According to DFT-PBEsol, B5P2AsSb2 (R3m) (R3m order with 0% unlike pairs) has an energy relative to the R3m ordering with 25% unlike pairs of 1.958 meV per atom.